Calculated properties

When B₄P₂BiSb (P-4m2) is calculated with HSE06 hybrid DFT, the cell volume V is 119.4 Å³ and the number of formula units Z is 1.